Computed values

Calculations on Nb4InGeC2 (space group P-6m2) with r2SCAN yield a bare conduction-electron plasma energy Ep of 3.84 eV, a lowest unscreened intraband plasma energy over electric-field directions of 2.54 eV, a lowest-energy plasmon of 18.27 eV, a solar-weighted absorptance of an optically thick sample of 45 %, a luminous transmittance of a 10 nm thick film of 24 % and a hyperbolic bandwidth of 0.00 eV.
With r2SCAN, we obtain for ullmannite-type PdSSb a bare conduction-electron plasma energy Ep of 2.42 eV, a lowest-energy plasmon of 18.68 eV, a solar-weighted absorptance of an optically thick sample of 51 %, a luminous transmittance of a 10 nm thick film of 36 % and an average interband ε₂ between 800 and 2500 nm of 31.
Calculations on Ga4In3Sn2 (space group P-1) with r2SCAN yield a bare conduction-electron plasma energy Ep of 6.36 eV, a lowest unscreened intraband plasma energy over electric-field directions of 5.15 eV, a lowest-energy plasmon of 12.49 eV, a −ε1/ε2 at 633 nm of 1.2, a solar-weighted absorptance of an optically thick sample of 18 % and a luminous transmittance of a 10 nm thick film of 12 %.
With r2SCAN, we obtain for Al2Co9Nb (space group P4/mmm) a bare conduction-electron plasma energy Ep of 3.91 eV, a lowest unscreened intraband plasma energy over electric-field directions of 2.36 eV, a lowest-energy plasmon of 16.72 eV, a solar-weighted absorptance of an optically thick sample of 40 %, a luminous transmittance of a 10 nm thick film of 20 % and a hyperbolic bandwidth of 0.00 eV.
With r2SCAN, we obtain for BaGaPdZn2 (space group P4/mmm) a bare conduction-electron plasma energy Ep of 3.79 eV, a lowest unscreened intraband plasma energy over electric-field directions of 3.45 eV, a lowest-energy plasmon of 10.89 eV, a solar-weighted absorptance of an optically thick sample of 47 %, a luminous transmittance of a 10 nm thick film of 20 % and a hyperbolic bandwidth of 0.00 eV.
With r2SCAN, we obtain for Ag2InZn (space group P4/mmm) a bare conduction-electron plasma energy Ep of 7.48 eV, a lowest unscreened intraband plasma energy over electric-field directions of 6.24 eV, a lowest-energy plasmon of 10.38 eV, a −ε1/ε2 at 633 nm of 1.1, a solar-weighted absorptance of an optically thick sample of 21 % and a luminous transmittance of a 10 nm thick film of 15 %.
With r2SCAN, we obtain for Ca2Pd3Si2 (space group C2/m) a bare conduction-electron plasma energy Ep of 3.59 eV, a lowest unscreened intraband plasma energy over electric-field directions of 1.15 eV, a lowest-energy plasmon of 14.49 eV, a −ε1/ε2 at 633 nm of 0.39, a solar-weighted absorptance of an optically thick sample of 43 % and a luminous transmittance of a 10 nm thick film of 42 %.
Calculations on Mn3Sn2Se2 (space group R-3m) with r2SCAN yield a bare conduction-electron plasma energy Ep of 3.58 eV, a lowest-energy plasmon of 16.83 eV, a solar-weighted absorptance of an optically thick sample of 48 %, a luminous transmittance of a 10 nm thick film of 31 % and an average interband ε₂ between 800 and 2500 nm of 26.
Calculations on B2 PdZn (space group Pm-3m) with r2SCAN yield a bare conduction-electron plasma energy Ep of 7.41 eV, a −ε1/ε2 at 633 nm of 0.87, a solar-weighted absorptance of an optically thick sample of 29 %, a luminous transmittance of a 10 nm thick film of 43 % and an average interband ε₂ between 800 and 2500 nm of 17.
Calculations on BiCrSe2 (space group R-3m) with r2SCAN+rVV10 yield a bare conduction-electron plasma energy Ep of 4.47 eV, a lowest unscreened intraband plasma energy over electric-field directions of 0.93 eV, a lowest-energy plasmon of 18.48 eV, a solar-weighted absorptance of an optically thick sample of 50 %, a luminous transmittance of a 10 nm thick film of 29 % and a hyperbolic bandwidth of 0.79 eV.
With r2SCAN, we obtain for Au3Ca3Sn2 (space group Cmcm) a bare conduction-electron plasma energy Ep of 3.41 eV, a lowest unscreened intraband plasma energy over electric-field directions of 2.46 eV, a lowest-energy plasmon of 11.51 eV, a −ε1/ε2 at 633 nm of 0.32, a solar-weighted absorptance of an optically thick sample of 41 % and a luminous transmittance of a 10 nm thick film of 31 %.
Calculations on ordered ZrGa0.75Al0.25 (space group Pmm2) with r2SCAN yield a bare conduction-electron plasma energy Ep of 3.91 eV, a lowest unscreened intraband plasma energy over electric-field directions of 2.85 eV, a lowest-energy plasmon of 15.76 eV, a solar-weighted absorptance of an optically thick sample of 49 %, a luminous transmittance of a 10 nm thick film of 36 % and a hyperbolic bandwidth of 0.00 eV.